First-principles data

ReB2 in R-3m, +1.6% biaxial strain in the (10-10) plane by r2SCAN meta-GGA -> DOS near EF (about ±0.2 eV) 0.282 states/eV per atom, E(ε) − E(0) 9.977 meV per atom, half-trace of the in-plane stress tensor (compression negative) 10.71 GPa